With r²SCAN, we obtain for Ag3AmF8 (C2/m) a unit-cell volume of 351.1 Å³ and a number of atoms in the cell of 24.
With BEEF-vdW, we obtain for CsAlF4 (P4/mmm) a unit-cell volume of 96.97 Å³, a number of formula units Z of 1 and a volume per atom of 16.16 Å³.
Calculations on YLaAl2O6 (P21/c) with PBEsol yield a unit cell volume (20 atoms) of 261.1 Å³ and a volume per atom of 13.05 Å³.
With rev-vdW-DF2, we obtain for HfTiS3Se (Cm) a unit cell volume of 253.3 Å³ and a number of formula units Z of 2.
Calculations on NbWB2 (Amm2) with LDA yield a cell volume V (Z = 2) of 84.41 Å³ and a volume per atom of 10.55 Å³.
With r²SCAN, we obtain for Fe3Co (Immm) a conventional cell volume (8 atoms) of 91.84 Å³.
With r2SCAN+rVV10, we obtain for CsKPo2 (P-6m2) a unit-cell volume of 203.7 Å³ and a number of formula units Z of 1.
With r²SCAN, we obtain for K3La3S3TeSe2 (Cm) a unit cell volume (Z = 2) of 764.3 Å³.